DFT results

crystal  space group  system  method  remark  result
SmYNCl3  C2/m  -  r²SCAN  -  E_f -2.45 eV/atom
Ti3Ir5  Cmmm  -  r²SCAN  -  real part of the relative permittivity at 633 nm 17; imaginary permittivity ε″ at 633 nm 31
ferroelectric barium monoaluminate  -  substitutional Ti impurity at the Al site, 6c site (0.15, 0.33, 0.7), most favorable growth conditions for this defect  r2SCAN with HSE06 band edges  -  formation energy (charge +1, Fermi level at VBM) -3.49 eV; formation energy (charge -1, Fermi level at VBM) 7.21 eV
NiSm6Br10  #2  -  HSE  4f levels left out  computed minimum vertical gap between the valence and conduction bands 0.70 eV
YNiAs  P63/mmc  -  mBEEF  -  atomic volume 18.0 Å3/atom
MnU2C3  #71  -  r²SCAN  -  average U Bader charge 1.95 e; average Mn Bader charge 0.81 e; average C Bader charge -1.57 e
CdCaBaSb2  #36  -  r2SCAN and r2SCAN+rVV10  -  largest component of the Pockels tensor 1.15 pm/V; largest EO figure of merit n³r 39.2 pm/V; largest electro-optic n³r normalised to the permittivity along the field 2.36 pm/V
SnSr3I2  #71  -  r²SCAN  -  computed energy gap 0.27 eV